monoclinic B₂S₃ by HSE => formation enthalpy -0.5 eV atom⁻¹ [measured: formation enthalpy = -60.3 kcal/mol (298.15 K, crystalline)]
Sr₂CaSn₉ (P4/mmm, #123) by r²SCAN => zz component of the Sr electric-field-gradient tensor in its principal axis system 0.46 ×10²¹ V/m², asymmetry parameter of the electric field gradient at Sr 0.00, abs(CQ) for Sr 3.41 MHz, max. NQR freq. (Sr) 0.568 MHz, zz component of the Ca electric-field-gradient tensor in its principal axis system -0.28 ×10²¹ V/m², asymmetry parameter of the electric field gradient at Ca 0.00
La₄Mg₃Al (R-3m, #166) by r²SCAN => C11 78.6 GPa, C12 20.5 GPa, C13 12.2 GPa, C33 85.3 GPa, C44 19.6 GPa, C14 -12.7 GPa
MoFeP (Pnma, #62) by GGA-PBEsol => B0 297 GPa
Li₃CrO₄ (Pc, #7) by r2SCAN+U => me* 9.20 m_e
Y3AlTe6 (Cmc21) by r2SCAN+rVV10 => hole mass along the a-axis 0.23 m_e, m*h,∥c 0.98 m_e, m*h,b 9.4 m_e
Ca₂RhAg (P4/mmm, #123) by r²SCAN => volume 22 Å³/atom
YAgSi (P21/m) by r²SCAN => ρλ along the worst axis 242 ×10⁻¹⁶ Ω m²